Computed values

r2SCAN+rVV10 with HSE06 band edges gives monolayer PtTe2 on HfTe2 (remark: this method failed a lab check: a barrier's change between two contacts, against spectra) an n-SBH of 0.838 eV and a p-SBH of -0.187 eV.